Computed values

Q: What does PBEsol+D3 give for Sn at the Bi position (8-fold site) in Bi2SO5 (Aem2) (1 in 8)?
A: The computed widest gap near the Fermi level is 1.321 eV and the computed gap between filled and empty levels is 0.471 eV.

Q: What does HSE06@PBE give for a neutral S-on-Zn antisite defect (site 5 of 6) in ordered ZnS0.5Se0.5 (P3m1) (36-atom cell)?
A: The computed widest gap near the Fermi level is 1.656 eV and the computed gap between filled and empty levels is 1.656 eV.